At the r2SCAN level, the vacancy–Se complex (V_P–Se_P) in indium(III) phosphide (remark: at or just beyond a band edge in HSE06) shows a transition level ε(4+/2+) measured from the VBM of -0.40 eV. According to r2SCAN with HSE06 band edges, the In vacancy (V_In) in luzonite-type InGa3P4 (remark: further charges may be stable) has a transition level ε(2-/3-) measured from the VBM of 1.15 eV and a transition level ε(2-/3-) measured down from the CBM of 0.90 eV.